First-principles data

Task: estimate the DFT-r2SCAN result for LaCu4Si2 (Cmmm).
Answer: reflectance (λ = 450 nm) 49 %, reflectance (λ = 550 nm) 49 %, reflectance (λ = 633 nm) 51 % and reflectance (λ = 650 nm) 51 %

Task: estimate the DFT-r2SCAN result for ScTiMo2C3 (Cm).
Answer: reflectance (λ = 450 nm) 45 %, reflectance (λ = 550 nm) 50 %, reflectance (λ = 633 nm) 50 % and reflectance (λ = 650 nm) 50 %

Task: estimate the DFT-r2SCAN result for TiNbPtAl (Pmmm).
Answer: reflectance (λ = 450 nm) 51 %, reflectance (λ = 550 nm) 52 %, reflectance (λ = 633 nm) 59 % and reflectance (λ = 650 nm) 61 %

Task: estimate the DFT-r2SCAN result for FeRuIrSi (F-43m).
Answer: reflectance (λ = 450 nm) 53 %, reflectance (λ = 550 nm) 54 %, reflectance (λ = 633 nm) 51 % and reflectance (λ = 650 nm) 50 %

Task: estimate the DFT-r2SCAN result for CuAl (Pmmn).
Answer: reflectance (λ = 450 nm) 70 %, reflectance (λ = 550 nm) 68 %, reflectance (λ = 633 nm) 67 % and reflectance (λ = 650 nm) 67 %

Task: estimate the DFT-r2SCAN result for Ca2Ni4GeP3 (P-4m2).
Answer: reflectance (λ = 450 nm) 35 %, reflectance (λ = 550 nm) 48 %, reflectance (λ = 633 nm) 55 % and reflectance (λ = 650 nm) 56 %

Task: estimate the DFT-r2SCAN result for Ta3CrB8 (P6/mmm).
Answer: reflectance (λ = 450 nm) 56 %, reflectance (λ = 550 nm) 63 %, reflectance (λ = 633 nm) 67 % and reflectance (λ = 650 nm) 68 %

Task: estimate the DFT-r2SCAN result for Y2Au2Zn (P4/mbm).
Answer: reflectance (λ = 450 nm) 42 %, reflectance (λ = 550 nm) 50 %, reflectance (λ = 633 nm) 63 % and reflectance (λ = 650 nm) 65 %

Task: estimate the DFT-r2SCAN result for Ti3Mn2Au (P4/mmm).
Answer: reflectance (λ = 450 nm) 45 %, reflectance (λ = 550 nm) 46 %, reflectance (λ = 633 nm) 51 % and reflectance (λ = 650 nm) 53 %

Q: What does DFT-r2SCAN give for PdAgAl2 (P4/mmm)?
A: The reflectance (λ = 450 nm) is 57 %, the reflectance (λ = 550 nm) is 58 %, the reflectance (λ = 633 nm) is 56 % and the reflectance (λ = 650 nm) is 55 %.

Task: estimate the DFT-r2SCAN result for ThPaNi2As2 (P-3m1).
Answer: reflectance (λ = 450 nm) 43 %, reflectance (λ = 550 nm) 47 %, reflectance (λ = 633 nm) 45 % and reflectance (λ = 650 nm) 46 %

Q: What does DFT-r2SCAN give for La2AuGa7 (P-4m2)?
A: The reflectance (λ = 450 nm) is 61 %, the reflectance (λ = 550 nm) is 62 %, the reflectance (λ = 633 nm) is 62 % and the reflectance (λ = 650 nm) is 62 %.

Task: estimate the DFT-r2SCAN result for Y7Ir2Se2 (Imm2).
Answer: reflectance (λ = 450 nm) 35 %, reflectance (λ = 550 nm) 39 %, reflectance (λ = 633 nm) 44 % and reflectance (λ = 650 nm) 44 %

Q: What does DFT-r2SCAN give for Hf4CoCu (P4/mmm)?
A: The reflectance (λ = 450 nm) is 52 %, the reflectance (λ = 550 nm) is 53 %, the reflectance (λ = 633 nm) is 53 % and the reflectance (λ = 650 nm) is 53 %.

Task: estimate the DFT-r2SCAN result for Ni2IrPdAl4 (R-3m).
Answer: reflectance (λ = 450 nm) 36 %, reflectance (λ = 550 nm) 40 %, reflectance (λ = 633 nm) 57 % and reflectance (λ = 650 nm) 61 %

Task: estimate the DFT-r2SCAN result for La3Au2Al7 (R-3m).
Answer: reflectance (λ = 450 nm) 60 %, reflectance (λ = 550 nm) 62 %, reflectance (λ = 633 nm) 62 % and reflectance (λ = 650 nm) 62 %